- Pd15Mn4Mg (P4/mmm, no. 123): DFT (r2SCAN) average partial charge on magnesium by Bader partitioning 1.62 e, average partial charge on manganese by Bader partitioning 0.98 e, average partial charge on palladium by Bader partitioning -0.37 e
- Hg2CaCs3Cl9 (P-3m1, no. 164): r2SCAN+rVV10 electric field gradient V_zz at Ca 0.06 ×10²¹ V/m², calcium electric field gradient (EFG) asymmetry parameter 0.00, magnitude of C_Q(Ca) 0.060 MHz, highest NQR transition frequency for Ca 0.013 MHz
- rock-salt CsBr (Fm-3m, no. 225): r2SCAN+rVV10 electron band mass 0.39 m₀
- TiZrHfSe6 (P312, no. 149), pressurized to 0.5 GPa: vdW-DF-cx near-Fermi-level density of states (DOS, window half-width ≈ 0.2 eV) 0.197 states/eV per atom
- MgPbLi2O4 (I-4m2, no. 119): r2SCAN+SOC spin splitting ΔE_VB 22 meV, valence-band spin-splitting coefficient α 0.18 eV Å, magnitude of the conduction-band spin splitting 0.00 meV
- KGdAuSe3 (Cmcm): r2SCAN+rVV10 density 6.48 g/cm³
- Ge4SnTe5 (R-3m, no. 166): rev-vdW-DF2 formation energy -0.2 eV per atom
- Nb2MnLi2O5 (R3m, no. 160): hybrid DFT (HSE06) formation energy -2.3 eV per atom